Calculated properties

Q: What does r2SCAN+rVV10 shifted to the HSE06 gap give for HfLi2Br6 (P-31c)?
A: The direct-transition absorption onset at α = 1 × 10⁴ cm⁻¹ is 4.47 eV, the theoretical energy difference ΔE (absorption onset minus band gap) is 0.15 eV, the direct-transition absorption onset at α = 10 × 10⁴ cm⁻¹ is 4.61 eV, the direct contribution to the absorption coefficient at 589 nm is 0.00 per μm and the photovoltaic efficiency limit of a 0.5 μm film from direct optical transitions is 0.0 %.

Task: estimate the r2SCAN+U shifted to the HSE06 gap result for kieserite-type NiSeO4·H2O.
Answer: direct-transition absorption onset at α = 1 × 10⁴ cm⁻¹ 5.51 eV, theoretical energy difference ΔE (absorption onset minus band gap) 0.43 eV, direct-transition absorption onset at α = 10 × 10⁴ cm⁻¹ 6.23 eV, direct contribution to the absorption coefficient at 589 nm 0.00 per μm and photovoltaic efficiency limit of a 0.5 μm film from direct optical transitions 0.0 %

Task: estimate the r2SCAN shifted to the HSE06 gap result for PbRbPO4 (P2_1/m).
Answer: direct-transition absorption onset at α = 1 × 10⁴ cm⁻¹ 4.87 eV, theoretical energy difference ΔE (absorption onset minus band gap) 0.02 eV, direct-transition absorption onset at α = 10 × 10⁴ cm⁻¹ 5.68 eV, direct contribution to the absorption coefficient at 589 nm 0.00 per μm and photovoltaic efficiency limit of a 0.5 μm film from direct optical transitions 0.0 %

Q: What does r2SCAN shifted to the HSE06 gap give for tilasite (CaMgAsO4F)?
A: The direct-transition absorption onset at α = 1 × 10⁴ cm⁻¹ is 6.74 eV, the theoretical energy difference ΔE (absorption onset minus band gap) is 0.43 eV, the direct-transition absorption onset at α = 10 × 10⁴ cm⁻¹ is 7.18 eV, the direct contribution to the absorption coefficient at 589 nm is 0.00 per μm and the photovoltaic efficiency limit of a 0.5 μm film from direct optical transitions is 0.0 %.

Q: What does r2SCAN shifted to the HSE06 gap give for YSrBS4 (P2_1/m)?
A: The direct-transition absorption onset at α = 1 × 10⁴ cm⁻¹ is 3.40 eV, the theoretical energy difference ΔE (absorption onset minus band gap) is 0.77 eV, the direct-transition absorption onset at α = 10 × 10⁴ cm⁻¹ is 4.32 eV, the direct contribution to the absorption coefficient at 589 nm is 0.00 per μm and the photovoltaic efficiency limit of a 0.5 μm film from direct optical transitions is 1.7 %.

Q: What does r2SCAN+U+rVV10 shifted to the HSE06 gap give for V2OF7 (Pc)?
A: The direct-transition absorption onset at α = 1 × 10⁴ cm⁻¹ is 3.14 eV, the theoretical energy difference ΔE (absorption onset minus band gap) is 0.03 eV, the direct-transition absorption onset at α = 10 × 10⁴ cm⁻¹ is 3.81 eV, the direct contribution to the absorption coefficient at 589 nm is 0.00 per μm and the photovoltaic efficiency limit of a 0.5 μm film from direct optical transitions is 2.9 %.

Task: estimate the r2SCAN shifted to the HSE06 gap result for MnBiS2Cl (Pnma).
Answer: direct-transition absorption onset at α = 1 × 10⁴ cm⁻¹ 2.94 eV, theoretical energy difference ΔE (absorption onset minus band gap) 0.22 eV, direct-transition absorption onset at α = 10 × 10⁴ cm⁻¹ 3.18 eV, direct contribution to the absorption coefficient at 589 nm 0.00 per μm and photovoltaic efficiency limit of a 0.5 μm film from direct optical transitions 5.0 %

Task: estimate the r2SCAN shifted to the HSE06 gap result for ReNaCsH9 (Pnma).
Answer: direct-transition absorption onset at α = 1 × 10⁴ cm⁻¹ 6.42 eV, theoretical energy difference ΔE (absorption onset minus band gap) 0.17 eV, direct-transition absorption onset at α = 10 × 10⁴ cm⁻¹ 6.77 eV, direct contribution to the absorption coefficient at 589 nm 0.00 per μm and photovoltaic efficiency limit of a 0.5 μm film from direct optical transitions 0.0 %

Task: estimate the r2SCAN+rVV10 shifted to the HSE06 gap result for C16H12CoN6S2 (C2/c).
Answer: direct-transition absorption onset at α = 1 × 10⁴ cm⁻¹ 3.74 eV, theoretical energy difference ΔE (absorption onset minus band gap) 0.41 eV, direct-transition absorption onset at α = 10 × 10⁴ cm⁻¹ 4.24 eV, direct contribution to the absorption coefficient at 589 nm 0.00 per μm and photovoltaic efficiency limit of a 0.5 μm film from direct optical transitions 0.3 %

Q: What does r2SCAN+rVV10 shifted to the HSE06 gap give for DyCe3Rb4S8 (R-3m) (remark: 4f levels left out)?
A: The direct-transition absorption onset at α = 1 × 10⁴ cm⁻¹ is 3.06 eV, the theoretical energy difference ΔE (absorption onset minus band gap) is 0.13 eV, the direct-transition absorption onset at α = 10 × 10⁴ cm⁻¹ is 5.39 eV, the direct contribution to the absorption coefficient at 589 nm is 0.00 per μm and the photovoltaic efficiency limit of a 0.5 μm film from direct optical transitions is 3.6 %.

Task: estimate the r2SCAN+U shifted to the HSE06 gap result for FeGa2P3O12 (C2).
Answer: direct-transition absorption onset at α = 1 × 10⁴ cm⁻¹ 4.52 eV, theoretical energy difference ΔE (absorption onset minus band gap) 0.00 eV, direct-transition absorption onset at α = 10 × 10⁴ cm⁻¹ 4.76 eV, direct contribution to the absorption coefficient at 589 nm 0.00 per μm and photovoltaic efficiency limit of a 0.5 μm film from direct optical transitions 0.0 %

Q: What does r2SCAN shifted to the HSE06 gap give for PmNpO4 (P4/mbm) (remark: 4f levels left out)?
A: The direct-transition absorption onset at α = 1 × 10⁴ cm⁻¹ is 3.14 eV, the theoretical energy difference ΔE (absorption onset minus band gap) is 0.32 eV, the direct-transition absorption onset at α = 10 × 10⁴ cm⁻¹ is 4.03 eV, the direct contribution to the absorption coefficient at 589 nm is 0.00 per μm and the photovoltaic efficiency limit of a 0.5 μm film from direct optical transitions is 2.7 %.

Task: estimate the r2SCAN shifted to the HSE06 gap result for Rb2GeO2S (P-1).
Answer: direct-transition absorption onset at α = 1 × 10⁴ cm⁻¹ 4.47 eV, theoretical energy difference ΔE (absorption onset minus band gap) 0.28 eV, direct-transition absorption onset at α = 10 × 10⁴ cm⁻¹ 5.65 eV, direct contribution to the absorption coefficient at 589 nm 0.00 per μm and photovoltaic efficiency limit of a 0.5 μm film from direct optical transitions 0.0 %

Q: What does r2SCAN+U shifted to the HSE06 gap give for Cu2MnZr8P12O48 (P-1)?
A: The direct-transition absorption onset at α = 1 × 10⁴ cm⁻¹ is 4.47 eV, the theoretical energy difference ΔE (absorption onset minus band gap) is 0.62 eV, the direct-transition absorption onset at α = 10 × 10⁴ cm⁻¹ is 6.74 eV, the direct contribution to the absorption coefficient at 589 nm is 0.00 per μm and the photovoltaic efficiency limit of a 0.5 μm film from direct optical transitions is 0.0 %.

Q: What does r2SCAN shifted to the HSE06 gap give for Al2CuLiS4 (I-4)?
A: The direct-transition absorption onset at α = 1 × 10⁴ cm⁻¹ is 3.93 eV, the theoretical energy difference ΔE (absorption onset minus band gap) is 0.30 eV, the direct-transition absorption onset at α = 10 × 10⁴ cm⁻¹ is 4.41 eV, the direct contribution to the absorption coefficient at 589 nm is 0.00 per μm and the photovoltaic efficiency limit of a 0.5 μm film from direct optical transitions is 0.2 %.

Task: estimate the r2SCAN shifted to the HSE06 gap result for tantalum dioxyfluoride (Imma).
Answer: direct-transition absorption onset at α = 1 × 10⁴ cm⁻¹ 4.26 eV, theoretical energy difference ΔE (absorption onset minus band gap) 0.17 eV, direct-transition absorption onset at α = 10 × 10⁴ cm⁻¹ 4.83 eV, direct contribution to the absorption coefficient at 589 nm 0.00 per μm and photovoltaic efficiency limit of a 0.5 μm film from direct optical transitions 0.0 %

Task: estimate the r2SCAN+rVV10 shifted to the HSE06 gap result for C4H8N2O (P2_1/c).
Answer: direct-transition absorption onset at α = 1 × 10⁴ cm⁻¹ 6.43 eV, theoretical energy difference ΔE (absorption onset minus band gap) 0.15 eV, direct-transition absorption onset at α = 10 × 10⁴ cm⁻¹ 6.63 eV, direct contribution to the absorption coefficient at 589 nm 0.00 per μm and photovoltaic efficiency limit of a 0.5 μm film from direct optical transitions 0.0 %

Task: estimate the r2SCAN+rVV10 shifted to the HSE06 gap result for C7H2Cl3N (P2_1/c).
Answer: direct-transition absorption onset at α = 1 × 10⁴ cm⁻¹ 4.34 eV, theoretical energy difference ΔE (absorption onset minus band gap) 0.02 eV, direct-transition absorption onset at α = 10 × 10⁴ cm⁻¹ 4.40 eV, direct contribution to the absorption coefficient at 589 nm 0.00 per μm and photovoltaic efficiency limit of a 0.5 μm film from direct optical transitions 0.0 %

Task: estimate the r2SCAN+rVV10 shifted to the HSE06 gap result for C6H4F2 (P21/c).
Answer: direct-transition absorption onset at α = 1 × 10⁴ cm⁻¹ 5.46 eV, theoretical energy difference ΔE (absorption onset minus band gap) 0.01 eV, direct-transition absorption onset at α = 10 × 10⁴ cm⁻¹ 5.53 eV, direct contribution to the absorption coefficient at 589 nm 0.00 per μm and photovoltaic efficiency limit of a 0.5 μm film from direct optical transitions 0.0 %

Q: What does r2SCAN+U shifted to the HSE06 gap give for VLi2P2O7 (P-1)?
A: The direct-transition absorption onset at α = 1 × 10⁴ cm⁻¹ is 5.70 eV, the theoretical energy difference ΔE (absorption onset minus band gap) is 1.41 eV, the direct-transition absorption onset at α = 10 × 10⁴ cm⁻¹ is 8.13 eV, the direct contribution to the absorption coefficient at 589 nm is 0.00 per μm and the photovoltaic efficiency limit of a 0.5 μm film from direct optical transitions is 0.0 %.

Q: What does r2SCAN+U+rVV10 shifted to the HSE06 gap give for RbLiMnCl4 (P21/m)?
A: The direct-transition absorption onset at α = 1 × 10⁴ cm⁻¹ is 5.81 eV, the theoretical energy difference ΔE (absorption onset minus band gap) is 0.15 eV, the direct-transition absorption onset at α = 10 × 10⁴ cm⁻¹ is 6.21 eV, the direct contribution to the absorption coefficient at 589 nm is 0.00 per μm and the photovoltaic efficiency limit of a 0.5 μm film from direct optical transitions is 0.0 %.

Task: estimate the r2SCAN shifted to the HSE06 gap result for PbP2O7 (P2_1).
Answer: direct-transition absorption onset at α = 1 × 10⁴ cm⁻¹ 3.99 eV, theoretical energy difference ΔE (absorption onset minus band gap) 0.34 eV, direct-transition absorption onset at α = 10 × 10⁴ cm⁻¹ 4.35 eV, direct contribution to the absorption coefficient at 589 nm 0.00 per μm and photovoltaic efficiency limit of a 0.5 μm film from direct optical transitions 0.1 %

Task: estimate the r2SCAN shifted to the HSE06 gap result for K2O2 (Immm).
Answer: direct-transition absorption onset at α = 1 × 10⁴ cm⁻¹ 4.18 eV, theoretical energy difference ΔE (absorption onset minus band gap) 0.27 eV, direct-transition absorption onset at α = 10 × 10⁴ cm⁻¹ 5.51 eV, direct contribution to the absorption coefficient at 589 nm 0.00 per μm and photovoltaic efficiency limit of a 0.5 μm film from direct optical transitions 0.0 %

Q: What does r2SCAN+rVV10 shifted to the HSE06 gap give for MgK2Cl4 (I4/mmm)?
A: The direct-transition absorption onset at α = 1 × 10⁴ cm⁻¹ is 6.65 eV, the theoretical energy difference ΔE (absorption onset minus band gap) is 0.27 eV, the direct-transition absorption onset at α = 10 × 10⁴ cm⁻¹ is 7.32 eV, the direct contribution to the absorption coefficient at 589 nm is 0.00 per μm and the photovoltaic efficiency limit of a 0.5 μm film from direct optical transitions is 0.0 %.